Calculations on CaSiAs2S6 (space group C2, #5) with DFT (r2SCAN) yield a calculated energy gap of 2.4 eV.
With r2SCAN+rVV10, we obtain for palladium(100)/strontium oxide (100) (remark: this method failed a lab check: work of separation) an interface separation energy of 1.15 J/m².
Calculations on SrMgZn2Al2 (space group P-3m1, #164) with DFT (r2SCAN) yield a Zn 3d orbital occupancy per atom of 10, a mean energy of the filled zinc 3d states measured from the Fermi level of -7.65 eV, an Al 3p orbital occupancy per atom of 3.3 and a mean energy of the filled aluminum 3p states measured from the Fermi level of -2.46 eV.
Calculations on hexagonal lanthanum(0001)/BaMg2P2(0001) with r2SCAN+rVV10 (remark: this method failed a lab check: work of separation) yield an interface separation energy of 1.38 J/m².
Calculations on La2Ni3ZnAs4 (space group P-4m2, #115) with DFT (r2SCAN) yield an absolute value of the nuclear quadrupole coupling constant of zinc of 2.29 MHz and a highest nuclear quadrupole resonance frequency of zinc of 0.687 MHz.
With Boltzmann equation in r2SCAN+D4, we obtain for TmOI (thulium oxide iodide) (space group P4/nmm, #129) (temperature: 300) a Tr(κL)/3 at 300 K from DFT (r2SCAN) and the Boltzmann transport equation of 5.42 W/(m·K), a 300 K lattice thermal conductivity (LTC) in the lowest-κ direction from r2SCAN Boltzmann transport calculations of 0.54 W/(m·K), a lattice thermal conductivity anisotropy κ_max/κ_min at 300 K (dispersion-corrected r2SCAN) of 14.7, a mean relative phonon linewidth at 300 K (dispersion-corrected r2SCAN) of 2.1 % and an off-diagonal fraction κOD/κL at 300 K (BTE, r2SCAN) of 2.00 %.
Calculations on Hf3TiC4 (space group Pmmm, #47) with hybrid DFT (HSE06) yield a near-Fermi-level density of states (DOS, window half-width ≈ 0.2 eV) of 0.085 states/eV per atom.
With r2SCAN+rVV10, we obtain for SrAl2Te4 (space group I4/m) a calculated energy gap of 2.0 eV.
With hybrid DFT (HSE06), we obtain for InWN3 (space group Pmc21, #26) ((001) biaxial strain, ε∥ = +3%, ε⊥ = 0) a calculated energy gap of 1.8 eV.
Calculations on SrNb6O16 (space group Cm, #8) with G0W0@r2SCAN (with r2SCAN's spin-orbit coupling added) yield a calculated min. direct gap (G0W0, incl. SOC) of 4.66 eV and a calculated G₀W₀+SOC gap difference Eg(direct) − Eg(fundamental) of 0.63 eV.
Calculations on Sr6GeO8 (space group Fm-3m, #225) with DFT (r2SCAN) yield a mean atomic volume of 17 Å^3/atom.
In the lab, Mg2Ge (Fm-3m) shows a smallest direct gap of 1.64 eV. With MN12-SX, we obtain for antifluorite dimagnesium germanide a calculated min. direct gap of 1.163 eV and a median photon energy of the optical transitions of 2.701 eV.